PBEsol+DMFT at 600 K with a fixed double counting gives Li₂Co₂NiRh₃ (P6̄m2, no. 187) (double counting: fixed, kelvin: 600) a magnetic ions' share of the states at the poorer edge of the gap by DMFT, taken as 0 if there is no gap or a wide band sets it of 0.00 %. hybrid DFT (HSE06) predicts that SrCu₂SeS (Cmcm, no. 63) has a calculated least direct gap of 0.24 eV, a calculated band gap with spin-orbit coupling of 0.21 eV and a calculated least direct gap with spin-orbit coupling of 0.21 eV. r2SCAN+rVV10 predicts that MnP₂S₆ (R3, no. 146) has a magnetisation of 0.19 T. DFT-LDA gives Cs₂Ca₂H₂Cl₃F (Cmcm, no. 63) a calculated band gap of 3.2 eV. DFT (r2SCAN) gives Sc₆Mn₂Ga (Immm, no. 71) a magnetisation of 0.25 T and a spin polarisation at Fermi level of -22 %. DFT (r2SCAN) predicts that Cu₂InGaO₄ (P3̄m1, no. 164) has a mean on site force constant (Cu) of 169 N/m, a mean on site force constant (In) of 330 N/m, a mean on site force constant (Ga) of 205 N/m and a mean on site force constant (O) of 227 N/m. r2SCAN+U predicts that MnV3O8 (Cm) has a nearest neighbours (V–O) of 1.61 Å and a nearest neighbours (Mn–O) of 1.92 Å. DFT (r2SCAN) predicts that ZrTi3In2N2 (P3m1) has an elastic constant (C11) of 279 GPa, an elastic constant (C12) of 88.2 GPa, an elastic constant (C13) of 81.0 GPa, an elastic constant (C33) of 275 GPa, an elastic constant (C44) of 97.9 GPa and an elastic constant (C14) of -3.3 GPa. DFT (r2SCAN) gives Zn₃CdIn₂P₂N₈ (P1, no. 1) a mean distance from Cd to its 4 nearest neighbours of 2.210 Å. DFT (r2SCAN) gives the (0001) 6H-Ba₄Ta₂O₉ surface (P6₃/m, no. 176) (remark: may be polar) a surface energy of 1.3 J/m². r2SCAN+rVV10 with HSE06 band edges predicts that a LaLuO₃(100)/AgBr(110) junction has a valence offset (film less substrate) of -0.92 eV and a conduction offset (film less substrate) of 3.69 eV. AMSET without the carriers' screening of phonons (r2SCAN's bands fitted to HSE06's, with spin-orbit coupling) predicts that MgSnSb2 (I-42d) (temperature: 600, bands: hse06, carriers: electrons, doping: 19) has a share of polar phonons in the pure crystal's scattering of electrons at 600 K of 74 %, a rate at which polar phonons scatter electrons in the pure crystal at 600 K of 25.8 per ps and a Seebeck coefficient with 10¹⁹ electrons per cm³ at 600 K by AMSET of -374 μV/K.